First-principles data

Pu3I3Cl5 (P-62m, #189) by r2SCAN+U -> mean atomic volume 37.8 A^3/atom